Simulation summary

r2SCAN+rVV10 gives GeSeS [Pmm2] (at 300 K) a wavenumber below which vibrational modes carry 50% of the heat current of 61 cm-1 and a wavenumber below which vibrational modes carry 90% of the heat current of 129 cm-1.
vdW-DF2 predicts that Zn substituting for Co in Co2ZrSi2 [I4/mmm] (1 in 10) has a DOS within ~0.4 eV of E_F of 0.600 states/eV per atom.
HSE03 gives substitutional Pd on the Mo site (PdMo) in ZrMo2O8 (zirconium molybdate) [P-3m1] (16.7% Pd) a theoretical widest band gap in the vicinity of the Fermi level of 2.221 eV and a theoretical energy separation between the highest filled and lowest empty states of 2.221 eV.
r²SCAN predicts that PdPtSbO6 [C2/c] has a max. atomic-sphere spin moment m_s of 0.59 μ_B and a min E(other magnetic orders) − min E(altermagnetic orders) of -12 meV per magnetic atom.